DFT results

ordered GeS1.5Se0.5 in Cm, no. 8, point defect I_Se, 25% I-doped; DFT-LDA; calculated max. energy gap near E_F 0.795 eV; calculated gap between the highest occupied and lowest unoccupied levels 0.000 eV
Pb3 Si3 Sn2 in Amm2, no. 38, biaxial ε_∥ = -1.5%, (001) plane; AM05 (remark: doubtful: the k-mesh, or the interpolation on it, may be too coarse); electronic DOS in a window of about ±0.2 eV centered on the Fermi energy 0.130 states/eV per atom